DFT results

1. V2AuGa [P4/mmm]: DFT-r2SCAN ε2^inter(3 eV) 20, ε2^inter(5 eV) 9.1
2. ScRh4Sn6 [I-42m]: DFT-r2SCAN ε2^inter(0.5 eV) 40, ε2^inter(0.75 eV) 29, ε2^inter(1 eV) 15, ε2^inter(1.25 eV) 15, ε2^inter(1.5 eV) 13, ε2^inter(2 eV) 19
3. TiNi₉Zn₂ [#123]: DFT-r2SCAN ε2^inter(0.5 eV) 64, ε2^inter(0.75 eV) 57, ε2^inter(1 eV) 50, ε2^inter(1.25 eV) 48, ε2^inter(1.5 eV) 59, ε2^inter(2 eV) 25
4. Y4Sb3Te [Pm-3m]: r2SCAN+rVV10 ε2^inter(3 eV) 11, ε2^inter(5 eV) 9.7